DFT results

At the r²SCAN+rVV10 level, Tl<sub>4</sub>Bi<sub>3</sub>SbSe<sub>8</sub> (space group R-3m, no. 166) shows a mean atoms-in-molecules (AIM) charge on Tl of 0.55 e, a mean atoms-in-molecules (AIM) charge on Bi of 1.14 e, a mean atoms-in-molecules (AIM) charge on Sb of 1.02 e and a mean atoms-in-molecules (AIM) charge on Se of -0.83 e.
According to r2SCAN, ZrNiPtIn (space group F-43m) has a mean atoms-in-molecules (AIM) charge on Zr of 1.70 e, a mean atoms-in-molecules (AIM) charge on Ni of -0.53 e, a mean atoms-in-molecules (AIM) charge on Pt of -1.57 e and a mean atoms-in-molecules (AIM) charge on In of 0.40 e.
According to r2SCAN, Sr<sub>2</sub>CeZrO<sub>6</sub> (space group P2<sub>1</sub>/c, no. 14) has a mean atoms-in-molecules (AIM) charge on Sr of 1.61 e, a mean atoms-in-molecules (AIM) charge on Ce of 2.32 e, a mean atoms-in-molecules (AIM) charge on Zr of 2.64 e and a mean atoms-in-molecules (AIM) charge on O of -1.37 e.
At the r2SCAN level, La<sub>4</sub>Ni<sub>2</sub>Rh (space group Fdd2, no. 43) shows a mean atoms-in-molecules (AIM) charge on La of 1.13 e, a mean atoms-in-molecules (AIM) charge on Ni of -1.40 e and a mean atoms-in-molecules (AIM) charge on Rh of -1.70 e.
According to r²SCAN+rVV10, SrThS3 (space group Pnma) has a mean atoms-in-molecules (AIM) charge on Sr of 1.54 e, a mean atoms-in-molecules (AIM) charge on Th of 2.36 e and a mean atoms-in-molecules (AIM) charge on S of -1.30 e.
According to r2SCAN, YCo<sub>4</sub>Ga (space group P6/mmm, no. 191) has a mean atoms-in-molecules (AIM) charge on Y of 1.68 e, a mean atoms-in-molecules (AIM) charge on Co of -0.36 e and a mean atoms-in-molecules (AIM) charge on Ga of -0.25 e.
At the r2SCAN level, Zr<sub>2</sub>As (space group I4/mmm, no. 139) shows a mean atoms-in-molecules (AIM) charge on Zr of 0.95 e and a mean atoms-in-molecules (AIM) charge on As of -1.91 e.
At the r2SCAN level, PtVO4 (space group I41md) shows a mean atoms-in-molecules (AIM) charge on Pt of 1.74 e, a mean atoms-in-molecules (AIM) charge on V of 2.21 e and a mean atoms-in-molecules (AIM) charge on O of -0.99 e.
At the r2SCAN level, Fr<sub>2</sub>CaZn<sub>3</sub>F<sub>12</sub> (space group R-3m, no. 166) shows a mean atoms-in-molecules (AIM) charge on Fr of 0.96 e, a mean atoms-in-molecules (AIM) charge on Ca of 1.69 e, a mean atoms-in-molecules (AIM) charge on Zn of 1.69 e and a mean atoms-in-molecules (AIM) charge on F of -0.72 e.
According to r2SCAN, Mg<sub>2</sub>CrRh<sub>9</sub> (space group P4/mmm, no. 123) has a mean atoms-in-molecules (AIM) charge on Mg of 1.62 e, a mean atoms-in-molecules (AIM) charge on Cr of 1.06 e and a mean atoms-in-molecules (AIM) charge on Rh of -0.48 e.
At the r2SCAN level, La<sub>3</sub>AlC (space group Pm-3m, no. 221) shows a mean atoms-in-molecules (AIM) charge on La of 1.30 e, a mean atoms-in-molecules (AIM) charge on Al of -1.91 e and a mean atoms-in-molecules (AIM) charge on C of -1.99 e.
According to r²SCAN+rVV10, BaRh<sub>2</sub>Sb (space group R-3m, no. 166) has a mean atoms-in-molecules (AIM) charge on Ba of 1.26 e, a mean atoms-in-molecules (AIM) charge on Rh of -0.63 e and a mean atoms-in-molecules (AIM) charge on Sb of 0.00 e.
At the r2SCAN level, LuCoSi (space group Pnma, no. 62) shows a mean atoms-in-molecules (AIM) charge on Lu of 1.56 e, a mean atoms-in-molecules (AIM) charge on Co of -0.75 e and a mean atoms-in-molecules (AIM) charge on Si of -0.80 e.
According to r2SCAN, Ti<sub>2</sub>MoRu (space group P4/mmm, no. 123) has a mean atoms-in-molecules (AIM) charge on Ti of 1.26 e, a mean atoms-in-molecules (AIM) charge on Mo of -1.01 e and a mean atoms-in-molecules (AIM) charge on Ru of -1.51 e.
At the r2SCAN level, Cs<sub>2</sub>EuF<sub>5</sub> (space group C2/m, no. 12) shows a mean atoms-in-molecules (AIM) charge on Cs of 0.92 e, a mean atoms-in-molecules (AIM) charge on Eu of 2.26 e and a mean atoms-in-molecules (AIM) charge on F of -0.82 e.
According to r2SCAN, Ti<sub>5</sub>VZn<sub>4</sub> (space group P4/mmm, no. 123) has a mean atoms-in-molecules (AIM) charge on Ti of 1.02 e, a mean atoms-in-molecules (AIM) charge on V of -0.67 e and a mean atoms-in-molecules (AIM) charge on Zn of -1.10 e.